Crystal	Space group	System	Theory	Remark	Result
FeNi9Zn2	P4/mmm	biaxial ε∥ = -1%, (001) plane	GAM	-	magnetization M 0.6 μB per atom
Cs2NbI4Cl2	I4/mmm	-	r2SCAN+rVV10	-	E_hull 1 meV/atom; E_coh per atom 3.33 eV/atom; crystallographic density Dx 4.43 g cm⁻³; formation enthalpy with spin-orbit coupling -1.453 eV/atom
TaNb4MoC3	Cm	-	SevenNet-0 (machine-learned potential)	-	bulk modulus B 227 GPa
descloizite (lead zinc vanadate hydroxide)	-	-	r²SCAN	-	electric field gradient Vzz at V 1.13 ×10²¹ V/m²; V quadrupolar asymmetry parameter ηQ 0.37; unsigned quadrupole coupling constant (QCC) of V 1.42 MHz; max. NQR freq. (V) 0.299 MHz; electric field gradient Vzz at H 3.44 ×10²¹ V/m²; H quadrupolar asymmetry parameter ηQ 0.00
Tl2PbI2Cl2	I4/mmm	-	r2SCAN+rVV10	-	cell volume per atom 38 Å³ per atom
NaSc3O5	C2/m	-	r2SCAN+rVV10	-	cell volume per atom 13 Å³ per atom
TaSi2(10-10)/Cu2ZnGeS4(110) stack	-	-	r2SCAN+rVV10	-	minimum interfacial distance 2.33 angstrom; interface dipole potential step ΔV -1.07 eV
ScMgPd2	Fm-3m	-	r²SCAN	-	Sc 3d contribution to N(EF) in states per eV per Sc atom 0.92; Pd 4d contribution to N(EF) in states per eV per Pd atom 0.17
Ag2ZnAuCl6	P1	-	r2SCAN+rVV10	-	me* (13° from [10−1]) 8.4 m₀; me* (18° from [110]) 30 m₀
Co6NiP4	P-6m2	-	r²SCAN	metallic, and in good metals electrons carry most of the heat	Pugh's ratio B/G 2.41; vl 6.92 km/s; shear-wave speed cs 3.57 km/s; average sound velocity 4.00 km/s; T_Debye 540 K; κL,min 1.6 W m-1 K-1
Rb2ThF6	P-62m	-	r²SCAN	-	dimensionless Fröhlich coupling strength for electrons 7.29; Fröhlich α (holes) 15.9; average longitudinal optical (LO) phonon energy 42 meV
Cs2BaPbBr6	P21/c	-	r2SCAN+rVV10	-	unsigned quadrupole coupling constant (QCC) of Ba 11.7 MHz; max. NQR freq. (Ba) 6.22 MHz; electric field gradient Vzz at Pb 2.75 ×10²¹ V/m²; Pb quadrupolar asymmetry parameter ηQ 0.57